compound	symmetry	case	method	result
Y₀.₅Ca₀.₅Mn₂Ge₂	No. 139	random mixed crystal	r²SCAN	alloy mixing energy E_mix 4.2 meV atom⁻¹; regular solution parameter Ω 0.084 eV per shared site; net spin magnetic moment per atom 0.00 Bohr magnetons per atom; mass per unit volume 5.76 g cm⁻³; excess volume relative to Vegard's law -0.5 %
Ge0.756Cd0.244Te	R3m	random alloy	r2SCAN+rVV10	alloy mixing energy E_mix 6.5 meV atom⁻¹; regular solution parameter Ω 0.070 eV per shared site; mass per unit volume 6.39 g cm⁻³; excess volume relative to Vegard's law 0.1 %
Y₀.₂₅Sr₀.₇₅PtSn	No. 62	random mixed crystal	r²SCAN	alloy mixing energy E_mix 14.9 meV atom⁻¹; regular solution parameter Ω 0.238 eV per shared site; mass per unit volume 9.36 g cm⁻³; excess volume relative to Vegard's law 0.0 %
Ni3Ge0.25Fe0.75	Pm-3m	random alloy	r²SCAN	alloy mixing energy E_mix 11.7 meV atom⁻¹; regular solution parameter Ω 0.250 eV per shared site; net spin magnetic moment per atom 1.06 Bohr magnetons per atom; mass per unit volume 8.98 g cm⁻³; excess volume relative to Vegard's law 0.2 %